DFT results

When TlNiVBr6 [C2, monoclinic] is calculated with r2SCAN+U+rVV10, the volume of the unit cell (Z = 2) is 540.4 Å³.